crystal & symmetry & theory & remark & result \\
\hline
NiPd$_{3}$Sb$_{2}$ & Cmc2$_{1}$, orthorhombic & r²SCAN & - & energy above the hull (EAH) 30 meV/atom; atomization energy per atom 4.03 eV per atom; total DOS at the Fermi energy 0.26 per eV per atom; Sommerfeld parameter γ from the bare DOS at E$_{F}$ 3.72 mJ/(mol K²); ρ 10.22 g cm⁻³; ΔE$_{f}$ with SOC -0.346 eV per atom \\
BiAsTeSe$_{2}$ & R3m, rhombohedral & r2SCAN+rVV10 & - & vibrational entropy at 50 K 39.5 J/(mol K); vibrational entropy at 100 K 98.0 J/(mol K); vibrational entropy at 200 K 175.0 J/(mol K); vibrational entropy at 298 K 223.0 J/(mol K); vibrational entropy at 600 K 309.0 J/(mol K); vibrational entropy at 1000 K 372.5 J/(mol K) \\
CuGa2 with Sn on 7 of 14 Ga sites & - & r²SCAN & it fails the test of stability & volume change on formation from the elements -2.51 %; heat of formation 0.0227 eV/atom; energy relative to competing phases 0.087 eV/atom \\
La6In2Ga & P-62m & r²SCAN & - & energy above the hull (EAH) 8 meV/atom; atomization energy per atom 3.96 eV per atom; total DOS at the Fermi energy 0.79 per eV per atom; Sommerfeld parameter γ from the bare DOS at E$_{F}$ 16.74 mJ/(mol K²); ρ 6.27 g cm⁻³ \\